Calculated properties

GaSb5 in #156 by r²SCAN+rVV10 -> volume of the unit cell 537.8 Å³, number of formula units Z 3, volume per atom 29.88 Å³
RbAgUTeS2 in #63 by r²SCAN+rVV10 -> volume of the unit cell (Z = 4) 720.5 Å³, volume per atom 30.02 Å³
half-Heusler TiIrAs by MACE-MPA-0 (machine-learned potential) -> unit cell volume (12 atoms) 212.2 Å³
LaScRh in #129 by vdW-DF2 (remark: doubtful: it relaxed to a cell whose proportions differ from the given one's by over 8%) -> unit cell volume (Z = 2) 155.1 Å³, volume per atom 25.84 Å³
VZn2CdGa3 in #12 by HSEsol -> conventional cell volume (14 atoms) 228.1 Å³, volume per atom 16.29 Å³
K3Bi2SbSe6 in #12 by r²SCAN+rVV10 -> unit cell volume 710.6 Å³, number of atoms in the cell 24, volume per atom 29.61 Å³
SrCu2O3 in #65 by DFT (r2SCAN) -> cell volume 158.2 Å³, number of formula units Z 2
TaWTi2C4 in #160 by DFT (r2SCAN) -> volume of the unit cell (hexagonal axes) 250.5 Å³, number of atoms in the cell 24
BaFeCr2O8 in #12 by r²SCAN+U -> volume of the unit cell 364.6 Å³, number of formula units Z 2
SrSnP in #129 by HSE12s -> unit cell volume 171.1 Å³, number of formula units Z 2
Cs3SeO4F in #140 by hybrid DFT (HSE06) -> unit cell volume (Z = 4) 832.4 Å³
La6SbPSe4 in #12 by DFT (PBEsol) -> volume of the conventional unit cell (Z = 2) 677.4 Å³
TiMn in #221 by DFT (r2SCAN) -> volume of the unit cell 27.78 Å³, number of formula units Z 1
TlSe-type InGaSe2 by DFT (PBEsol) -> unit-cell volume 397.1 Å³, number of formula units Z 4, volume per atom 24.82 Å³
CoAlSi in #139 by DFT (r2SCAN) -> unit cell volume 159.0 Å³, number of atoms in the cell 12
L12 MnPt3 by PET-OMat-S (machine-learned potential) -> unit cell volume (Z = 1) 60.36 Å³, volume per atom 15.09 Å³